Computed values

DFT (r2SCAN) predicts that Na2S2O8 [P-1] has a G of 18.3 GPa, a Young's modulus of elasticity of 46.9 GPa, a Poisson's ratio ν of 0.28, a density of 2.58 g/cc, a bulk modulus of 34.2 GPa and a universal anisotropy index A^U of 1.5. When it is measured, the density is 2.4 g/cm³ (298 K).